| compound | symmetry | functional | result |
|---|---|---|---|
| GeSiN2O | Cc | PBE | unit cell volume (Z = 4) 263.6 Å³ |
| ZrHg | P4/mmm | MACE-MPA-0 (machine-learned potential) | unit cell volume 43.03 Å³; number of formula units Z 1 |
| L10 NbIr | - | PBEsol | unit cell volume 31.12 Å³; number of atoms in the cell 2 |
| HfTi3Fe4Sb4 | Pm | r2SCAN | unit cell volume 208.3 Å³; number of atoms in the cell 12; volume per atom 17.36 Å³ |